{"compound": "Sr3PtSn3", "space_group": "Imm2", "method": "r²SCAN", "shear modulus of elasticity [GPa]": 16, "E [GPa]": 43}
{"compound": "orthorhombic perovskite samarium scandate", "method": "PBE0", "density [g/cm3]": 6.39, "decomposition energy (negative if stable) [meV/atom]": -10}
{"compound": "Y2CSb", "space_group": "P63/mmc", "method": "r²SCAN", "free-carrier plasma energy without interband screening [eV]": 4.42, "minimum unscreened ħω_p over polarizations [eV]": 0.80, "energy of the lowest plasmon mode [eV]": 15.54, "αs (opaque sample) [%]": 47, "energy width ΔE of the hyperbolic window [eV]": 0.71}
{"compound": "BeZn4Te5", "space_group": "R3m", "system": "bismuth substitutional on zinc (site 3 of 4), 1 out of 16", "method": "vdW-DF2", "remark": "doubtful: the moment doesn't fit the electron count, so bands are partly filled on this k-mesh", "total magnetization of the cell [μB]": 0.680, "largest single-site spin moment (m_max) [μB]": 0.187}
{"compound": "Cd4Te3Se", "space_group": "Pmm2", "system": "electrons", "method": "HSE06 with spin–orbit coupling", "thermopower S with 1e+18 carriers/cm³ at 900 K [uV/K]": -352, "thermopower S with 1e+19 carriers/cm³ at 900 K [uV/K]": -172}
{"compound": "Sn2Se3 (tin sesquiselenide)", "space_group": "R-3m", "system": "2D form, 1-layer", "method": "PBEsol+D3(BJ)", "formation energy [eV/atom]": -0.33}
{"compound": "P4/mmm TiAl(110) on F-43m BeSe(110)", "method": "r2SCAN+rVV10", "shortest interatomic distance across the interface [angstrom]": 2.41, "interfacial dipole energy [eV]": -0.0173}
{"compound": "FeNi6Pt", "space_group": "P4/mmm", "method": "r²SCAN", "magnitude of the Fe spin magnetic moment with spin-orbit coupling [μB]": 3.17, "magnitude of the Ni spin magnetic moment with spin-orbit coupling [μB]": 0.82, "magnitude of the Pt spin magnetic moment with spin-orbit coupling [μB]": 0.28, "net spin moment μS from a spin-orbit calculation [μB per formula unit]": 7.90}